Computed values

In the lab, unstrained TiB2 (P6/mmm) shows a resistivity of 7 μΩ cm. With GGA-PBEsol, we obtain for titanium diboride (TiB2) (P6/mmm, hexagonal) (on the lattice of MgB2) a bulk resistivity at room temperature of 10 μΩ-cm. Calculations on CsCl-type ScAl with GGA-PBEsol yield a bulk resistivity at room temperature of 16 μΩ-cm. With GGA-PBEsol, we obtain for BaSrPt2 (Pmma, orthorhombic) a bulk resistivity at room temperature of 34 μΩ-cm. When unstrained ZrN (fcc, Fm-3m) is measured, the resistivity is 21 μΩ cm. With GGA-PBEsol, we obtain for rock-salt zirconium mononitride (Fm-3m, cubic) (+0.5% uniaxial strain along [110]) a bulk resistivity at room temperature of 11 μΩ-cm. Calculations on NaCl-type indium(II) telluride (at 4 GPa) with r²SCAN yield a bulk resistivity at room temperature of 15 μΩ-cm. Calculations on NaCu2P2 (I4/mmm, tetragonal) with GGA-PBEsol yield a bulk resistivity at room temperature of 10 μΩ-cm. Calculations on Ag6CdSb (Pmm2, orthorhombic) with GGA-PBEsol yield a bulk resistivity at room temperature of 10 μΩ-cm. Calculations on NaGa2Al2 (I4/mmm, tetragonal) with GGA-PBEsol yield a bulk resistivity at room temperature of 10 μΩ-cm. Calculations on InGaP2 (R-3m, rhombohedral) with GGA-PBEsol yield a bulk resistivity at room temperature of 35 μΩ-cm. In experiments on unstrained Re (hexagonal, P63/mmc), the resistivity is 19.1 μΩ cm (293 K). Calculations on hexagonal close-packed rhenium (+2.4% biaxial strain in the (0001) plane, other dimensions held) with GGA-PBEsol yield a bulk resistivity at room temperature of 21 μΩ-cm. Experiment gives unstrained TaB2 (P6/mmm) a resistivity of 33 μΩ cm (298 K). Calculations on hexagonal tantalum diboride (-3.6% uniaxial strain along [11-20]) with GGA-PBEsol yield a bulk resistivity at room temperature of 10 μΩ-cm. With GGA-PBEsol, we obtain for Nb3Os (Fm-3m, cubic) a bulk resistivity at room temperature of 7 μΩ-cm.